First-principles data

Formula, Space group, Method, Result
potassium tetrafluoroargentate(II), I4/mmm, PET-MAD-S 1.6 (machine-learned potential), unit cell volume (Z = 2) 245.0 Å³; volume per atom 17.50 Å³
MnRb2S2, Ibam, PBE, unit cell volume 610.2 Å³; number of atoms in the cell 20
ZrTiTa12W2, Fm-3, SCAN+rVV10, unit cell volume 1134 Å³; number of atoms in the cell 64; volume per atom 17.73 Å³
Zn3Al2Se6, C2, r2SCAN+rVV10, unit cell volume (Z = 2) 512.4 Å³; volume per atom 23.29 Å³
Ni4PtMn, Cmmm, HSE12s, unit cell volume (12 atoms) 161.8 Å³
CrHgF8, Cmmm, r2SCAN+rVV10, unit cell volume 259.4 Å³; number of formula units Z 2; volume per atom 12.97 Å³
CsGeO6I, P312, SevenNet-0 (machine-learned potential), unit cell volume (9 atoms) 157.3 Å³
Ge3C, R-3m, LDA, "unit cell volume (hexagonal axes, 24 atoms) 393.6 Å³"
Cd2MgS3, P63mc, PET-MAD-S 1.6 (machine-learned potential), unit cell volume (12 atoms) 293.6 Å³; volume per atom 24.47 Å³
TlTeI3, P1, r2SCAN, unit cell volume (10 atoms) 440.1 Å³; volume per atom 44.01 Å³
Ni2MgP2, I4/mmm, PBEsol, unit cell volume (10 atoms) 130.3 Å³
B1 yttrium mononitride, -, WC, unit cell volume (8 atoms) 114.2 Å³
Cu4AuAg, C2/m, r2SCAN, unit cell volume 324.6 Å³; number of formula units Z 4
Ba4CaMg3, Pmmm, r2SCAN, unit cell volume 357.6 Å³; number of formula units Z 1
half-Heusler ZrCoSb, F-43m, PBEsol, unit cell volume (Z = 4) 218.6 Å³; volume per atom 18.21 Å³
ReNb8, I4/mmm, PBEsol, unit cell volume (18 atoms) 307.6 Å³